First-principles data

1. Ca2Pd2Cu (Fdd2): DFT-r2SCAN unscreened free-electron (Drude) plasma energy 3.54 eV, minimum unscreened ħω_p over polarizations 2.99 eV, lowest-energy plasmon 9.29 eV, localised surface plasmon Q factor (−ε<sub>1</sub>/ε<sub>2</sub>) for 633 nm light 0.26, α<sub>s</sub> (opaque sample) 42 %, daylight transmittance of a 10 nm film 38 %
2. Rb2KWCl8 (P-1): DFT-HSE06 theoretical band-gap energy 1.36 eV
3. Pb4Fe3O8Br (P4/mmm): r2SCAN+U total magnetic moment per atom 0.00 μB/atom
4. YAu3Al2 (Cmmm): DFT-r2SCAN theoretical fundamental gap including spin–orbit effects 0.00 eV
5. monoclinic SrP<sub>3</sub> (C2/m, No. 12): MACE-MPA-0 (machine-learned potential) enthalpy of formation -0.66 eV/atom
6. tetragonal ReK<sub>2</sub>Cl<sub>6</sub> (P4/mnc, No. 128): DFT-HSE06 theoretical band-gap energy 2.75 eV
7. tetragonal TiLi<sub>2</sub>K<sub>4</sub>Ge<sub>4</sub>O<sub>13</sub> (P4nc, No. 104): DFT-HSE06 theoretical minimum direct energy gap 5.54 eV, theoretical fundamental gap including spin–orbit effects 5.46 eV
8. monoclinic FeKCl<sub>3</sub> (C2/m, No. 12): DFT-HSE06 largest sphere-integrated Fe moment magnitude 3.49 μ_B; vs measured: FeKCl3 (Pnma): ordered moment = 4.1 μB (for Fe, 4.2 K, neutron diffraction)
9. triclinic ReTi<sub>5</sub>Zr<sub>3</sub>(31-1) surface (P1, No. 1): DFT-r2SCAN surface energy 1.96 J m⁻²
10. MgCu8Sn3 (P3m1): DFT-r2SCAN worst-axis ρ<sub>0λ</sub> 16.1 ×10⁻¹⁶ Ω m²
11. orthorhombic BaBr<sub>2</sub> (100)/cubic InP (110) heterojunction: r2SCAN+rVV10 with HSE06 band edges valence band step from InP to BaBr<sub>2</sub> -2.28 eV, conduction band step from InP to BaBr<sub>2</sub> 1.53 eV
12. K3NpSb2Te6 (C2/m): r2SCAN+rVV10 mean Bader basin volume V<sub>Bader</sub> of K 22.6 Å3, mean Bader basin volume V<sub>Bader</sub> of Np 24.3 Å3, mean Bader basin volume V<sub>Bader</sub> of Sb 25.4 Å3, mean Bader basin volume V<sub>Bader</sub> of Te 47.6 Å3
13. ScPd5Au2 (Pbam): DFT-r2SCAN Drude plasma frequency 3.90 eV, r.m.s. Fermi speed 5.94 ×10⁵ m/s, ρ<sub>0</sub> × λ 20.5 ×10⁻¹⁶ Ω m², smallest intraband plasma frequency 3.05 eV, largest principal plasma frequency 4.54 eV, ρλ product along the best axis 15.8 ×10⁻¹⁶ Ω m²
14. monoclinic Mn<sub>9</sub>Cu<sub>6</sub>O<sub>20</sub> (C2/m, No. 12): r2SCAN+U enthalpy of formation -1.57 eV/atom
15. mawsonite (SnFe<sub>2</sub>Cu<sub>6</sub>S<sub>8</sub>): r2SCAN shifted to the HSE06 gap theoretical optical absorption onset relative to E<sub>g</sub> 0.33 eV, lowest photon energy with direct absorption coefficient α<sub>dir</sub> ≥ 10 μm⁻¹ 1.55 eV, direct contribution to the absorption coefficient at 589 nm 52 per μm, maximum theoretical PV efficiency for a 0.5-micrometer-thick absorber (direct absorption only) 23.5 %
16. tetragonal CrAg<sub>6</sub>SiO<sub>8</sub> (I4<sub>1</sub>/amd, No. 141): HSE06 + SOC ratio of a-axis electrical conductivity to relaxation time at 600 K without doping 0.0054 ×10¹⁸ per Ω m s, ratio of a-axis electrical conductivity to relaxation time at 900 K without doping 0.086 ×10¹⁸ per Ω m s, intrinsic c-axis conductivity normalised by the relaxation time τ at 600 K 0.0069 ×10¹⁸ per Ω m s, intrinsic c-axis conductivity normalised by the relaxation time τ at 900 K 0.11 ×10¹⁸ per Ω m s